rutile ZnF2 in P42/mnm by r2SCAN => electronic permittivity 2.42, ionic permittivity 5.11, refractive index 1.55, birefringence 0.032, reflectance below the gap 0.047, electronic polarisability 2.65 Å³ per formula unit [measured: refractive index = 1.497 (rutile, single crystal)]